We ran PET-MAD, in a cluster expansion on structures that the potential relaxed and DFT didn't on ThSbTe [P4/nmm, no. 129] (pair: Sb Te) and found that its order–disorder Tc (MLIP cluster expansion) is 2943 K, its fraction of antisite defects at 1000 K (ML potential cluster expansion) is 1.6 % and its E_ord (MLIP-CE) is 117 meV per atom.